We ran SOGGA on tetragonal Al4Zr2Y (space group I4/mmm) and found that its conventional cell volume is 279.1 Å³, its number of formula units Z is 2 and its volume per atom is 19.93 Å³.
We ran LDA on tetragonal NiBr2 (nickelous bromide) (space group P42/mnm) (remark: doubtful: a missing or small moment may come from starting with too little spin, or none) and found that its unit-cell volume is 122.4 Å³ and its number of atoms in the cell is 6.
When orthorhombic Cd2Mg2RbKCs2Sb4 (space group Fmm2) is calculated with HSE06, the volume of the unit cell is 1707 Å³ and the number of atoms in the cell is 48.
We ran PBE on orthorhombic ordered InAs0.5Sb0.5 (space group Pmn21) and found that its volume of the unit cell (8 atoms) is 261.1 Å³ and its volume per atom is 32.63 Å³.
When ZrAl2N (space group Cmmm) is calculated with r2SCAN, the conventional cell volume (8 atoms) is 111.3 Å³.
We ran PET-OMat-S (machine-learned potential) on tetragonal ZnLiAsO4 (space group I-4) and found that its unit cell volume (14 atoms) is 188.2 Å³.
We ran r2SCAN+rVV10 on cubic ZnIrTaMg (space group F-43m) and found that its volume of the conventional unit cell is 247.1 Å³ and its number of formula units Z is 4.
When Al4NPAs2 (space group R3m) is calculated with GFN1-xTB (tight binding), the unit cell volume (hexagonal axes, Z = 3) is 461.7 Å³.